At the r2SCAN level, Mg1 Ni9 Sb2 in #123 shows a magnitude of the Sb quadrupole coupling constant of 27.9 MHz and a maximum antimony nuclear quadrupole resonance (NQR) frequency of 8.38 MHz.

According to r2SCAN, As1 S2 Sc4 in #63 has a magnitude of the S quadrupole coupling constant of 2.11 MHz and a maximum sulfur nuclear quadrupole resonance (NQR) frequency of 1.08 MHz.

At the r2SCAN level, Pt1 Sc2 Zn2 in #65 shows a magnitude of the Zn quadrupole coupling constant of 25.2 MHz and a maximum zinc nuclear quadrupole resonance (NQR) frequency of 7.53 MHz.

At the r2SCAN level, Ca2 Ni1 Zn1 in #38 shows a magnitude of the Zn quadrupole coupling constant of 15.5 MHz and a maximum zinc nuclear quadrupole resonance (NQR) frequency of 4.31 MHz.

At the r2SCAN+rVV10 level, Cl4 Cs2 I2 Pa1 in #139 shows a magnitude of the I quadrupole coupling constant of 124 MHz, a maximum iodine nuclear quadrupole resonance (NQR) frequency of 37.3 MHz, a zz component of the Cl electric-field-gradient tensor in its principal axis system of 0.82 ×10²¹ V/m², a Cl-site field-gradient asymmetry parameter of 0.05, a magnitude of the Cl quadrupole coupling constant of 1.61 MHz and a maximum chlorine nuclear quadrupole resonance (NQR) frequency of 0.806 MHz.

At the r2SCAN level, NiRuIr6 in P4/mmm shows a magnitude of the Ru quadrupole coupling constant of 9.18 MHz and a maximum ruthenium nuclear quadrupole resonance (NQR) frequency of 2.75 MHz.

At the r2SCAN+rVV10 level, RbTl2InCl6 in R-3 shows a magnitude of the Cl quadrupole coupling constant of 19.7 MHz and a maximum chlorine nuclear quadrupole resonance (NQR) frequency of 9.95 MHz.

According to r2SCAN, F6 Ge2 Li1 Na1 in #15 has a magnitude of the Li quadrupole coupling constant of 0.075 MHz, a maximum lithium nuclear quadrupole resonance (NQR) frequency of 0.042 MHz, a zz component of the Ge electric-field-gradient tensor in its principal axis system of -17.9 ×10²¹ V/m², a Ge-site field-gradient asymmetry parameter of 0.21, a magnitude of the Ge quadrupole coupling constant of 85.0 MHz and a maximum germanium nuclear quadrupole resonance (NQR) frequency of 14.1 MHz.

According to r2SCAN, Cu2 In1 La2 Pd5 in #127 has a magnitude of the Cu quadrupole coupling constant of 32.7 MHz, a maximum copper nuclear quadrupole resonance (NQR) frequency of 17.6 MHz, a zz component of the In electric-field-gradient tensor in its principal axis system of 3.93 ×10²¹ V/m², an In-site field-gradient asymmetry parameter of 0.00, a magnitude of the In quadrupole coupling constant of 73.4 MHz and a maximum indium nuclear quadrupole resonance (NQR) frequency of 12.2 MHz.

At the r2SCAN level, Cr1 Fe1 Nb1 in #74 shows a magnitude of the Cr quadrupole coupling constant of 8.49 MHz, a maximum chromium nuclear quadrupole resonance (NQR) frequency of 4.27 MHz, a zz component of the Fe electric-field-gradient tensor in its principal axis system of -2.97 ×10²¹ V/m² and a Fe-site field-gradient asymmetry parameter of 0.52.

At the r2SCAN level, Ba1 La2 O4 in #63 shows a magnitude of the La quadrupole coupling constant of 68.6 MHz and a maximum lanthanum nuclear quadrupole resonance (NQR) frequency of 13.2 MHz.

According to r2SCAN, Al1 Mg4 Sn3 Sr2 in #115 has a magnitude of the Al quadrupole coupling constant of 12.6 MHz and a maximum aluminum nuclear quadrupole resonance (NQR) frequency of 3.77 MHz.

According to r2SCAN, Ag1 Ba3 In2 Sr3 in #189 has a magnitude of the Sr quadrupole coupling constant of 49.0 MHz, a maximum strontium nuclear quadrupole resonance (NQR) frequency of 8.14 MHz, a zz component of the Ag electric-field-gradient tensor in its principal axis system of 14.0 ×10²¹ V/m², an Ag-site field-gradient asymmetry parameter of 0.00, a zz component of the In electric-field-gradient tensor in its principal axis system of 15.5 ×10²¹ V/m² and an In-site field-gradient asymmetry parameter of 0.00.

At the r2SCAN level, Ga1 Mg3 Zn2 in #123 shows a magnitude of the Ga quadrupole coupling constant of 6.17 MHz and a maximum gallium nuclear quadrupole resonance (NQR) frequency of 3.09 MHz.

At the r2SCAN level, Al3 La1 Pd2 in #191 shows a magnitude of the Al quadrupole coupling constant of 5.69 MHz and a maximum aluminum nuclear quadrupole resonance (NQR) frequency of 1.71 MHz.

According to r2SCAN+rVV10, Ag2 In1 Sc1 Se4 in #82 has a magnitude of the In quadrupole coupling constant of 14.0 MHz, a maximum indium nuclear quadrupole resonance (NQR) frequency of 2.34 MHz, a zz component of the Se electric-field-gradient tensor in its principal axis system of 15.7 ×10²¹ V/m² and a Se-site field-gradient asymmetry parameter of 0.43.

According to r2SCAN+U, SrLaMn2O6 in I-42m has a magnitude of the La quadrupole coupling constant of 37.3 MHz, a maximum lanthanum nuclear quadrupole resonance (NQR) frequency of 7.99 MHz, a zz component of the Mn electric-field-gradient tensor in its principal axis system of -0.21 ×10²¹ V/m², a Mn-site field-gradient asymmetry parameter of 0.00, a magnitude of the Mn quadrupole coupling constant of 1.71 MHz and a maximum manganese nuclear quadrupole resonance (NQR) frequency of 0.512 MHz.

According to r2SCAN+U, CeOCl in P4/nmm has a magnitude of the Cl quadrupole coupling constant of 1.42 MHz and a maximum chlorine nuclear quadrupole resonance (NQR) frequency of 0.746 MHz.

According to r2SCAN, Ge3 La1 Rh6 Si1 in #187 has a magnitude of the Ge quadrupole coupling constant of 37.5 MHz, a maximum germanium nuclear quadrupole resonance (NQR) frequency of 6.21 MHz, a zz component of the Si electric-field-gradient tensor in its principal axis system of 0.69 ×10²¹ V/m² and a Si-site field-gradient asymmetry parameter of 0.00.

At the r2SCAN level, Ag1 Cu2 Mg1 Sc4 in #166 shows a magnitude of the Cu quadrupole coupling constant of 3.86 MHz, a maximum copper nuclear quadrupole resonance (NQR) frequency of 1.93 MHz, a zz component of the Ag electric-field-gradient tensor in its principal axis system of 2.20 ×10²¹ V/m² and an Ag-site field-gradient asymmetry parameter of 0.00.

At the r2SCAN level, Cu2 Ni1 Sc4 Zn1 in #166 shows a magnitude of the Cu quadrupole coupling constant of 0.448 MHz, a maximum copper nuclear quadrupole resonance (NQR) frequency of 0.224 MHz, a zz component of the Zn electric-field-gradient tensor in its principal axis system of -1.12 ×10²¹ V/m², a Zn-site field-gradient asymmetry parameter of 0.00, a magnitude of the Zn quadrupole coupling constant of 3.30 MHz and a maximum zinc nuclear quadrupole resonance (NQR) frequency of 0.990 MHz.

At the r2SCAN+U level, Mo1 O6 Sc1 Sr2 in #14 shows a magnitude of the Sc quadrupole coupling constant of 15.0 MHz, a maximum scandium nuclear quadrupole resonance (NQR) frequency of 3.17 MHz, a zz component of the Mo electric-field-gradient tensor in its principal axis system of 7.94 ×10²¹ V/m², a Mo-site field-gradient asymmetry parameter of 0.07, a magnitude of the Mo quadrupole coupling constant of 4.22 MHz and a maximum molybdenum nuclear quadrupole resonance (NQR) frequency of 1.27 MHz.

According to r2SCAN+rVV10, Al2 Br8 Hg1 Sr1 in #148 has a magnitude of the Al quadrupole coupling constant of 6.74 MHz and a maximum aluminum nuclear quadrupole resonance (NQR) frequency of 2.02 MHz.

At the r2SCAN level, ZrTi2Cu in P4/mmm shows a magnitude of the Ti quadrupole coupling constant of 6.90 MHz, a maximum titanium nuclear quadrupole resonance (NQR) frequency of 1.48 MHz, a zz component of the Cu electric-field-gradient tensor in its principal axis system of -3.08 ×10²¹ V/m², a Cu-site field-gradient asymmetry parameter of 0.00, a magnitude of the Cu quadrupole coupling constant of 16.4 MHz and a maximum copper nuclear quadrupole resonance (NQR) frequency of 8.20 MHz.